## PtS2 on ZrNCl
HSE06 with r2SCAN's spin-orbit shift results
calculated lower sheet's gap: 2.88 eV
calculated upper sheet's gap: 2.62 eV

## SmMoO4Cl [C2/m, No. 12]
DFT (r2SCAN) results
shear modulus: 20.7 GPa
Young's modulus: 56.8 GPa
Poisson ratio: 0.37
density: 4.53 g/cm³
hydrostatic bulk modulus: 75.1 GPa
universal anisotropy index: 6.6

## LiAgF2 [R-3m, No. 166]
vdW-DF2 results
formation energy: -2.31 eV/atom

## tolovkite (IrSbS) [P213]
r2SCAN+rVV10 results
density: 10.37 g/cm³
energy above competing phases: -119 meV/atom
cohesive energy: 5.09 eV/atom
measured: density = 10.45 g/cm³ (pyrite type, 298 K, ordered, X-ray density)

## Ca2Ir2Ge [C2/c, No. 15]
DFT (r2SCAN) results
elastic constant (C11): 190 GPa
elastic constant (C12): 76.4 GPa
elastic constant (C13): 96.7 GPa
elastic constant (C22): 119 GPa
elastic constant (C23): 62.8 GPa
elastic constant (C33): 163 GPa

## Sr2AuScO6 [Fm-3m, No. 225]
DFT (r2SCAN) results
elastic constant (C11): 314 GPa
elastic constant (C12): 80.3 GPa
elastic constant (C44): 75.4 GPa

## CsKGeS3 [C2/m]
r2SCAN+rVV10 results
net magnetic moment: 0.00 μB/atom

## Sn4TeSe3 [Pm]
r2SCAN+rVV10 results
colour CIELAB (L*): 84
colour CIELAB (a*): -1
colour CIELAB (b*): 2
colour CIELAB (C*): 2

## Be3Mn4Ge3O12Se [P-43n, No. 218]
r2SCAN+U results
largest spin moment within a sphere: 4.10 μB
mean spin splitting in the top 1 eV of filled states: 0.001 eV
mean spin splitting in the bottom 1 eV of empty states: 0.00 eV

## WMo3 [Immm, No. 71]
DFT (r2SCAN) results
volume: 15.7 Å³/atom

## 1:2 ordered perovskite barium calcium niobate, mobile electrons
r2SCAN+SOC results
Seebeck coefficient at 300 K (doping 1e+18 per cm³): -558 μV/K
Seebeck coefficient at 300 K (doping 1e+19 per cm³): -367 μV/K
Seebeck coefficient at 300 K (doping 1e+20 per cm³): -219 μV/K
Seebeck coefficient at 300 K (doping 1e+21 per cm³): -100 μV/K

## HfTe [Pnma]
DFT (r2SCAN) results
mean Bader basin volume (Hf): 17.1 Å³
mean Bader basin volume (Te): 30.7 Å³

## Sc4Zr2Ga3N3 [C2/c, No. 15]
DFT (r2SCAN) results
formation energy: -1.32 eV/atom

## Na2C6O4Br2·4H2O [P-1]
r2SCAN+rVV10 results
gap slope with pressure: -31.2 meV/GPa
calculated gap slope with log volume: 0.75 eV
calculated least direct gap slope with log volume: 0.73 eV
hydrostatic bulk modulus: 24.0 GPa

## Sr(111) on CaF2(111) (fluorite structure)
r2SCAN+rVV10 results
remark: this method failed a lab check: a work of adhesion's change between two substrates
work of separation: 0.28 J/m²
work of adhesion (at most twice the metal's surface energy): 0.28 J/m²
contact angle: 110 degrees

## MgZn2Se3 [Cc, No. 9], Li_Zn, site 4a at 0.0 0.25 0.5
r2SCAN with HSE06 band edges results
remark: further charges may be stable
transition level above valence band (0/-1): 0.43 eV
transition level below conduction band (0/-1): 2.35 eV

## Cs2Rb2KCuSb2 [R-3m, No. 166]
MS2 results
remark: doubtful: it includes the strain energy of another functional's geometry
formation energy: -0.33 eV/atom

## TaWB [Cmcm, No. 63], (010) surface
DFT (r2SCAN) results
surface energy: 3.46 J/m2

## urusovite (CuAlO(AsO4)), at 600 K
DFT (r2SCAN) results
lattice thermal conductivity (a): 3.1 W/(m K)
lattice thermal conductivity (b): 4.0 W/(m K)
lattice thermal conductivity (c): 2.8 W/(m K)

## PtNi3 [I4/mmm, No. 139]
PET-OMat-S (machine-learned potential) results
bulk modulus: 207 GPa

## CsAg2I3 [Immm, No. 71]
hybrid DFT (HSE06) results
lowest optical phonon at the zone centre (negative if imaginary): -34.50 cm⁻¹

## TaS4 [C2/c, No. 15]
r2SCAN+SOC results
remark: The undoped crystal's own electrons and holes change the coefficient by 10 μV/K or more up to 10¹⁸ per cm³ at 600 K and up to 10¹⁹ at 900 K, and the second set's often at heavier doping and lower temperature too. Those values hang on the gap, and on giving electrons and holes the same relaxation time. r2SCAN usually makes a gap too narrow. HSE06 gives these bands a gap of 1.29 eV
undoped Seebeck coefficient with scattering by density of states (600 K): -260 μV/K
undoped Seebeck coefficient with scattering by density of states (900 K): -83 μV/K

## La6FeCoIn2 [I4mm, No. 107], (110) surface, La4FeCo termination above La2In2
DFT (r2SCAN) results
work function: 3.01 eV

## Rb2KRuF6 [Fm-3m]
DFT (r2SCAN) results
formation energy: -2.61 eV/atom